First-principles data

crystal; symmetry; system; method; result; expt.
GaMoNbC; P6_3mc, No. 186; -; r2SCAN meta-GGA; "convex hull distance ΔE_hull 52 meV atom⁻¹; cohesive energy 6.00 eV/atom; total density of states (TDOS) at EF 0.53 per eV per atom; band-structure Sommerfeld coefficient γ_band 5.04 mJ/(mol K²); calculated density 8.12 g/cm^3"; -
tetragonal PdO; P42/mmc; -; r2SCAN meta-GGA; "convex hull distance ΔE_hull 0.0 meV atom⁻¹; cohesive energy 4.06 eV/atom; total density of states (TDOS) at EF 0.19 per eV per atom; band-structure Sommerfeld coefficient γ_band 0.88 mJ/(mol K²); calculated density 8.13 g/cm^3"; cohesive energy 741 kJ/mol (heats of formation), density 8.31 g/cm³
TcO3F; P21/c; -; r2SCAN+rVV10; "vibrational entropy S_vib at T = 50 K 11.0 J/(mol K); vibrational entropy S_vib at T = 100 K 31.5 J/(mol K); vibrational entropy S_vib at T = 200 K 72.0 J/(mol K); vibrational entropy S_vib at T = 298 K 104.5 J/(mol K); vibrational entropy S_vib at T = 600 K 176.0 J/(mol K); vibrational entropy S_vib at T = 1000 K 235.5 J/(mol K)"; -
NaScP2S6; Fdd2; -; r2SCAN meta-GGA; "vibrational entropy S_vib at T = 50 K 31 J/(mol K); vibrational entropy S_vib at T = 100 K 89 J/(mol K); vibrational entropy S_vib at T = 200 K 194 J/(mol K); vibrational entropy S_vib at T = 298 K 273 J/(mol K); vibrational entropy S_vib at T = 600 K 432 J/(mol K); vibrational entropy S_vib at T = 1000 K 556 J/(mol K)"; -
CuNi; R-3m, No. 166; (10-11) surface, 4.3 Å film; PBEsol+DMFT; electronic heat capacity coefficient 35.28 mJ/(mol K²); -
MgFeSe2O8; I-4m2, No. 119; -; r2SCAN+U; "CV at 50 K 42 J/(mol K); CV at 100 K 108 J/(mol K); CV at 200 K 182 J/(mol K); CV at 298 K 221 J/(mol K); CV at 600 K 271 J/(mol K); CV at 1000 K 288 J/(mol K)"; -
CuMnIn2Te4; I-42m; -; r2SCAN+rVV10; "convex hull distance ΔE_hull 104 meV atom⁻¹; cohesive energy 3.18 eV/atom; total density of states (TDOS) at EF 0.41 per eV per atom; band-structure Sommerfeld coefficient γ_band 7.76 mJ/(mol K²); calculated density 5.57 g/cm^3; spin-orbit-corrected formation energy per atom -0.307 eV/atom"; -
Cu5Pd5Y2; Pmmm, No. 47; -; r2SCAN meta-GGA; "convex hull distance ΔE_hull 84 meV atom⁻¹; cohesive energy 4.47 eV/atom; total density of states (TDOS) at EF 0.34 per eV per atom; band-structure Sommerfeld coefficient γ_band 9.6 mJ/(mol K²); calculated density 8.81 g/cm^3"; -
GaMgAg2S4; I-4, No. 82; -; r2SCAN meta-GGA; "convex hull distance ΔE_hull 89 meV atom⁻¹; cohesive energy 3.44 eV/atom; total density of states (TDOS) at EF 0.75 per eV per atom; band-structure Sommerfeld coefficient γ_band 14.24 mJ/(mol K²); calculated density 4.09 g/cm^3"; -
CoMoTiZr; P4mm, No. 99; -; PBEsol+DMFT; electronic heat capacity coefficient 13.916 mJ/(mol K²); -
Al3CuZr2; P6_3/mmc, No. 194; -; r2SCAN meta-GGA; "convex hull distance ΔE_hull 0.0 meV atom⁻¹; cohesive energy 4.91 eV/atom; total density of states (TDOS) at EF 0.48 per eV per atom; band-structure Sommerfeld coefficient γ_band 6.78 mJ/(mol K²); calculated density 5.36 g/cm^3"; -
Hf5Mn4Pd; P4/mmm; -; r2SCAN meta-GGA; "convex hull distance ΔE_hull 103 meV atom⁻¹; cohesive energy 5.05 eV/atom; total density of states (TDOS) at EF 0.58 per eV per atom; band-structure Sommerfeld coefficient γ_band 13.7 mJ/(mol K²); calculated density 11.88 g/cm^3; spin-orbit-corrected formation energy per atom -0.175 eV/atom"; -
FeCu2F6; P2_1/c, No. 14; -; r2SCAN+U; "CV at 50 K 37.8 J/(mol K); CV at 100 K 97.2 J/(mol K); CV at 200 K 167.4 J/(mol K); CV at 298 K 194.4 J/(mol K); CV at 600 K 216.0 J/(mol K); CV at 1000 K 221.4 J/(mol K)"; -
Mg3MnIr2; Fd-3m; -; r2SCAN meta-GGA; "convex hull distance ΔE_hull 0.0 meV atom⁻¹; cohesive energy 4.21 eV/atom; total density of states (TDOS) at EF 0.25 per eV per atom; band-structure Sommerfeld coefficient γ_band 3.54 mJ/(mol K²); calculated density 8.37 g/cm^3; spin-orbit-corrected formation energy per atom -0.428 eV/atom"; -
Sn8CaSr2; C2/m, No. 12; -; r2SCAN meta-GGA; "convex hull distance ΔE_hull 117 meV atom⁻¹; cohesive energy 3.25 eV/atom; total density of states (TDOS) at EF 0.32 per eV per atom; band-structure Sommerfeld coefficient γ_band 8.2 mJ/(mol K²); calculated density 5.64 g/cm^3; spin-orbit-corrected formation energy per atom -0.363 eV/atom"; -
AuPtZr4; P4/mcc, No. 124; -; r2SCAN meta-GGA; "convex hull distance ΔE_hull 40 meV atom⁻¹; cohesive energy 5.92 eV/atom; total density of states (TDOS) at EF 0.94 per eV per atom; band-structure Sommerfeld coefficient γ_band 13.26 mJ/(mol K²); calculated density 10.09 g/cm^3; spin-orbit-corrected formation energy per atom -0.634 eV/atom"; -